Calculated properties

crystal	space group	system	functional	remark	result	experimental value
orthorhombic strontium platinum hydride (Sr2PtH6)	Cmce, no. 64	(110) face, 10.2-Å-thick slab	HSE06	-	conduction band minimum below the vacuum level 1.6 eV	-
monoclinic HfTeS4	C2/m, no. 12	-	HSE06	-	theoretical Eg^dir 1.48 eV; theoretical band gap including spin-orbit coupling 1.32 eV; theoretical minimum vertical band gap in the presence of SOC 1.35 eV	-
orthorhombic cerium gadolinium selenide (CeGdSe3)	Pnma, no. 62	-	r²SCAN+rVV10	-	⟨V_Bader⟩(Ce) 20.5 Å^3; ⟨V_Bader⟩(Gd) 17.4 Å^3; ⟨V_Bader⟩(Se) 30.7 Å^3	-
cubic K6OTe2	Fm-3m, no. 225	-	r²SCAN+D3(BJ)-ATM	-	lowest zone-center optical phonon frequency (negative if imaginary) 47.19 cm^-1; relative permittivity εr (electronic contribution, averaged over directions) 3.808; directionally averaged long-wavelength refractive index 1.952; ne − no 0.000	-
tetragonal Au-Zn-Al compound Au5Zn4Al	P4/mmm, no. 123	with the lattice vectors of Pd5Zn4Al	r²SCAN	-	mean NN distance 2.623 Å; average distance from the Au site to its 14 nearest neighbors 2.804 Å	-
orthorhombic Y-Rh-Pt-Au compound YRhPtAu	Pmmm, no. 47	-	r²SCAN	-	occupation n_5d per Au atom 9.6; gold 5d band centre (filled states only, Fermi level at zero) -4.67 eV	-
keutschite (Cu2AgAsS4)	-	O interstitial	r²SCAN, against HSE06's band edges	-	acceptor ionisation energy (EA − EV) 1.10 eV; energy separation between the deepest defect level and the nearest band edge 0.38 eV	-
rhombohedral GeSb2Te4 (GST124)	R3m, no. 160	Ge monovacancy, growth conditions most conducive to defect formation	r²SCAN+rVV10 with HSE06 band edges	further charges may be stable	formation energy with the Fermi level at midgap 0.18 eV	-
zincblende indium(III) phosphide	-	Co dopant on an In site, growth conditions most conducive to defect formation	r²SCAN+rVV10 with HSE06 band edges	further charges may be stable	formation energy at the VBM for charge state +2 2.17 eV; formation energy at the VBM for charge state 0 2.23 eV; formation energy at the VBM for charge state -1 2.43 eV; formation energy at the VBM for charge state -2 4.19 eV	-
tetragonal Ag-Cd compound AgCd5	I4/mcm, no. 140	-	PBEsol	-	atomic volume 21 A^3/atom	-
CoNiCu3Al5	P4mm	-	PBEsol+DMFT	-	maximum long-time d-shell magnetic moment in the paramagnetic phase 0.316 Bohr magnetons; largest unscreened (instantaneous) d-shell local moment 1.321 Bohr magnetons	-
hexagonal thallium rubidium lanthanum oxide (TlRbLa2O4)	P-6m2, no. 187	-	G0W0+BSE	doubtful	EB of the lowest-lying direct exciton 0.563 eV; photon energy of the first optically allowed exciton resonance 2.518 eV	-
layered perovskite distrontium ruthenate	-	nonmagnetic calculation	r²SCAN	-	density 5.96 g/cm³; E_coh 5.36 eV/atom; N(EF) 0.505 per eV per atom	Sr2RuO4 (K2NiF4 type, I4/mmm): density 5.911 g/cm³
ZnAs2	P21/c	at 300 K	r²SCAN	-	κL along a in a single 100 nm grain 3.6 W/m-K; lattice thermal conductivity κL of an individual 100 nm crystallite along the b axis 3.6 W/m-K; grain-interior phonon thermal conductivity parallel to c at 100 nm grain size 5.5 W/m-K	-
tetragonal nickel tin antimonide (Ni5SnSb)	P4/mmm, no. 123	-	r²SCAN	-	closest Ni–Sb contact distance 2.53 Å; distance between nearest nickel atoms 2.59 Å; closest Ni–Sn contact distance 2.59 Å	-
orthorhombic vanadium chromium gallium selenide (V2Cr2GaSe8)	Imm2, no. 44	(110) face, 15.1-Å-thick slab	PBEsol	-	magnetic moment 0.4 Bohr magnetons per atom	-